At the HSE06 level, a Cl–H defect pair (Cl_Te–H_i) in cadmium telluride (CdTe) (remark: shallow levels aren't counted) shows a most positive stable net charge of 2 e and a lowest stable net charge of 0 e.
At the r2SCAN+rVV10 level, copper platinum oxide (CuPt3O8) (R-3m) (at 300 K) shows a frequency at which the normalised accumulated lattice thermal conductivity reaches 50% of 71 cm^-1 and a frequency at which the normalised accumulated lattice thermal conductivity reaches 90% of 173 cm^-1.